SiSn [Imm2]
functional: MACE-MPA-0 (machine-learned potential)
volume of the unit cell: 231.3 Å³
number of formula units Z: 4

Pd<sub>5</sub>AgTa<sub>4</sub> [Cmmm]
functional: r²SCAN
volume of the unit cell (20 atoms): 321.9 Å³
volume per atom: 16.10 Å³

Sn<sub>2</sub>GeSeTe<sub>2</sub> [P2<sub>1</sub>/m]
functional: SevenNet-0 (machine-learned potential)
volume of the unit cell (12 atoms): 361.8 Å³
volume per atom: 30.15 Å³

Ca3Pt7B2 [R-3m]
functional: PBE
volume of the unit cell (hexagonal axes, Z = 3): 606.2 Å³